First-principles data

When a sheet of MoNCl3 (P-1) (1 layer) is calculated with r2SCAN+rVV10, the CBM depth below vacuum is 6.0 eV.

We ran r2SCAN+rVV10 on the (10-14) surface of rhombohedral NdNaSe2 (R-3m) (outermost layer NdNaSe2, subsurface NdNaSe2, from the bulk band edges) (remark: 4f levels left out) and found that its CBM depth below vacuum is 3.2 eV.

When the (1 1 0) surface of monoclinic MnSe2O5 (C2/c) (outermost layer Se, subsurface O, from the bulk band edges) is calculated with r2SCAN+U, the CBM depth below vacuum is 2.5 eV.

When the (0 0 1) surface of monoclinic NaBC6H3F5 (P2_1) (outermost layer F, subsurface F and C, from the bulk band edges) is calculated with r2SCAN+rVV10, the CBM depth below vacuum is 2.9 eV.

When the (1 0 0) surface of orthorhombic Sc2Ba2O5 (Pbam) (outermost layer O, subsurface BaSc and O, from the bulk band edges) is calculated with r2SCAN, the CBM depth below vacuum is 1.0 eV.

We ran r2SCAN on the (1 1 1) surface of half-Heusler BiNiY (outermost layer Y, subsurface Ni, from the bulk band edges) and found that its CBM depth below vacuum is 2.7 eV.

When the (1 1 1) surface of half-Heusler SnPtZr (outermost layer Sn, subsurface Pt, from the bulk band edges) is calculated with r2SCAN, the CBM depth below vacuum is 3.5 eV.

When the (0 0 1) surface of double perovskite WCa3O6 (outermost layer O, subsurface O and CaW, from the bulk band edges) is calculated with r2SCAN, the CBM depth below vacuum is 2.7 eV.